Simulation summary

Sn2CGe [P-4m2]
functional: PBEsol
volume of the conventional unit cell: 86.56 Å³
number of atoms in the cell: 4
volume per atom: 21.64 Å³

CsKSeF6 [P312]
functional: HSE06
volume of the conventional unit cell: 206.1 Å³
number of atoms in the cell: 9
volume per atom: 22.90 Å³

Pd2Cu3Au3 [P2/m]
functional: EAM (force field)
volume of the conventional unit cell: 117.3 Å³
number of formula units Z: 1

Al3TiN4 [Pmn21]
functional: r²SCAN
volume of the conventional unit cell (16 atoms): 175.5 Å³

Li3SrScTe4 [P-43m]
functional: LDA
volume of the conventional unit cell (Z = 1): 288.4 Å³

In2Ti3TeO12 [Cmm2]
functional: r²SCAN
volume of the conventional unit cell: 410.8 Å³
number of formula units Z: 2

Mn3N [Amm2]
functional: r²SCAN
volume of the conventional unit cell (Z = 2): 96.08 Å³

SrCo2GeP [I4mm]
functional: r²SCAN
volume of the conventional unit cell: 171.3 Å³
number of formula units Z: 2

strontium zinc oxide [R-3m]
functional: HSE06
volume of the conventional unit cell (hexagonal axes): 228.5 Å³
number of formula units Z: 3
volume per atom: 19.04 Å³

Hg2Cd2S3Te [Cm]
functional: PBEsol
volume of the conventional unit cell: 436.6 Å³
number of atoms in the cell: 16

Ni4CuAl3 [R-3m]
functional: PBE
volume of the conventional unit cell (hexagonal axes, Z = 3): 285.4 Å³

lanthanum(III) telluride [R-3c]
functional: r²SCAN+D4
volume of the conventional unit cell (hexagonal axes): 2072 Å³
number of atoms in the cell: 60